DFT results

K2F3 (Imma, #74)
functional: DFT-HSE06
calculated bandgap: 2.95 eV